DFT results

YB3O6 (space group #1); r2SCAN; volumetric elastic modulus 61 GPa; G 29 GPa; Young's modulus 74 GPa
Nb4C3S (space group #156); r2SCAN; volumetric elastic modulus 253 GPa; G 152 GPa; Young's modulus 381 GPa